crystal  space group  theory  density of electronic states at ε_F [per eV per atom]
orthorhombic Sc6PtAl5  Cmmm  DFT (r2SCAN)  0.54
AgZn5Al6  Cmmm  DFT (r2SCAN)  0.29
cubic Nb6InAl  Pm-3  DFT (r2SCAN)  1.37
monoclinic ZrTiCo  P21/m  DFT (r2SCAN)  0.82